Calculated properties

When Al$_2$NiSi in P-3m1 is calculated with r2SCAN meta-GGA, the unsigned quadrupole coupling constant (QCC) of Al is 5.04 MHz, the frequency of the uppermost Al NQR line is 1.51 MHz, the silicon electric field gradient (V$_{zz}$) is -3.21 ×10²¹ V/m² and the η of the EFG at Si is 0.00.
We ran r2SCAN meta-GGA on Be$_4$Te$_3$O in P-43m and found that its highest Gamma-point phonon wavenumber of the calculated cell is 566.4 cm-1 and its ΔH$_{mix}$ relative to BeTe (F-43m) and BeO (F-43m) is 432.8 meV atom⁻¹.
We ran r2SCAN+rVV10 on amorphous Zr46Hf24Ti16Lu14 oxide (remark: a learned potential made the glass) and found that its Cahill-Watson-Pohl minimum thermal conductivity at T = 300 K is 0.99 W/(m K), its Cahill–Pohl κ$_{min}$(T → ∞) is 1.1 W/(m K), its longitudinal speed of sound is 5.34 km/s and its shear wave speed is 2.78 km/s.
When ordered InTe$_{0.25}$Se$_{0.5}$S$_{0.25}$ in Pm is calculated with rVV10, the lowest optical phonon frequency at Γ (imaginary shown as negative) is 36.12 cm-1.
We ran r2SCAN+rVV10 with HSE06 band edges on an Ag-on-In antisite defect (Ag$_{In}$) in In$_2$AgAsS$_2$ in I-4m2 (optimal growth conditions for forming the defect) (remark: further charges may be stable) and found that its formation energy with the Fermi level at midgap is 1.62 eV.
When a CdAs$_2$(001) slab in P4$_1$2$_1$2 (20.6 Å thick) is calculated with HISS, the calculated E$_g$^dir is 2.012 eV.
When electrons as charge carriers in Y$_2$S$_3$ in Pnma is calculated with HSE06 + spin-orbit coupling, the Seebeck coefficient S at T = 300 K and doping concentration 1e+18 cm⁻³ is -393 μV/K, the Seebeck coefficient S at T = 300 K and doping concentration 1e+19 cm⁻³ is -204 μV/K and the Seebeck coefficient S at T = 300 K and doping concentration 1e+20 cm⁻³ is -64 μV/K.
We ran r2SCAN meta-GGA on Zn$_4$HfMg in P6/mmm and found that its electronic density of states near the Fermi level (within about 0.2 eV) is 0.268 states/eV per atom, its ħω_p (directional average) is 5.616 eV, its ω$_p$ (basal plane) is 5.466 eV, its free-carrier plasma energy in the c direction is 5.904 eV, its direction-averaged ρλ is 13.57 10⁻¹⁶ Ω m² and its in-plane ρλ product is 13.86 10⁻¹⁶ Ω m².